Simulation summary

Q: What does a dielectric-dependent hybrid with spin–orbit coupling give for the junction between LaScO3 and YGa0.25Lu0.75O3, coherently strained to (001)-oriented YGa0.25Lu0.75O3 (remark: this method failed a lab check: barrier for electrons)?
A: The electron barrier from the first layer into the second is 0.066 eV.

Q: What does r2SCAN+U give for Cu2FeO4 [I41/amd]?
A: The interband ε2 (0.5 eV) is 5.2, the interband ε2 (0.75 eV) is 1.5, the interband ε2 (1 eV) is 2.3, the interband ε2 (1.25 eV) is 2.4, the interband ε2 (1.5 eV) is 1.4 and the interband ε2 (2 eV) is 2.2.

Q: What does r2SCAN give for TbCoSi [Pnma, no. 62]?
A: The bulk modulus is 94 GPa.

Q: What does PBEsol give for PdPtH6 [R-3, no. 148] (remark: without LO-TO splitting)?
A: The top optical phonon is 1988 cm-1.

Task: estimate the r2SCAN result for the (210) surface of Ho2Pd2Pb [P4/mbm].
Answer: surface energy 1.20 J/m2

Task: estimate the r2SCAN result for Ca4InGa3 [Pmm2].
Answer: energy of formation -0.53 eV/atom

Q: What does r2SCAN give for Ta2Nb3Ru2 [C2/m, no. 12]?
A: The electrons per atom (filled shells, Ta 5d) is 3.8, the band centre from the Fermi level (filled shells, Ta 5d) is -2.80 eV, the electrons per atom (filled shells, Nb 4d) is 4.2, the band centre from the Fermi level (filled shells, Nb 4d) is -2.38 eV, the electrons per atom (filled shells, Ru 4d) is 7.2 and the band centre from the Fermi level (filled shells, Ru 4d) is -3.25 eV.

Q: What does r2SCAN give for PtSc6O12 [R-3]?
A: The elastic constant (C15) is 7.1 GPa.

Q: What does r2SCAN give for Hf2CoGe [Amm2, no. 38]?
A: The sizes of spin moments (with spin-orbit coupling, Co) is 1.24 μB.

Q: What does r2SCAN give for La3MnAlSe7 [P6_3, no. 173]?
A: The Curie Weiss temperature is -332 K and the slowest magnon speed is 1.3 km/s.

Task: estimate the r2SCAN+rVV10 result for Sr4InN [Cmcm, no. 63].
Answer: energy of formation -0.57 eV/atom

Q: What does LDA give for CaInSbSe [R3m, no. 160] (remark: doubtful)?
A: The hole mass (harmonic mean over directions) is 0.161 m_e.